## Bi$_4$Se$_7$S (space group Cm)
r2SCAN+D3(BJ) results
a-axis lattice constant: 16.68 angstrom
unit-cell edge length b: 4.143 angstrom
c-axis length: 12.01 angstrom
crystallographic density D$_x$: 7.174 g/cc
mean nearest-neighbour (NN) spacing: 2.585 angstrom
conventional unit cell angle β: 127.5 degrees

## Cd$_3$Zn$_5$Se$_4$Te$_4$ (space group Cm), gold incorporated on the cadmium sublattice (site 1 of 3), 1 in 9
r²SCAN results
a-axis lattice constant: 7.368 angstrom
unit-cell edge length b: 4.255 angstrom
c-axis length: 28.39 angstrom
average of the 4 shortest interatomic distances from the doping site: 2.658 angstrom
change in cell volume per atom: -0.720 %

## C$_2$H$_6$N$_4$Se$_2$ (space group P2$_1$/c), +1% biaxial strain in the (001) plane
r2SCAN+D3(BJ) results
a-axis lattice constant: 6.312 angstrom
unit-cell edge length b: 4.763 angstrom
c-axis length: 11.85 angstrom
crystallographic density D$_x$: 2.539 g/cc
mean nearest-neighbour (NN) spacing: 1.184 angstrom
minimum first-shell distance around C: 1.313 angstrom

## Ga$_2$TeSe (space group P-6m2)
r2SCAN+D3(BJ) results
a-axis lattice constant: 3.921 angstrom
c-axis length: 16.49 angstrom
crystallographic density D$_x$: 5.233 g/cc
mean nearest-neighbour (NN) spacing: 2.495 angstrom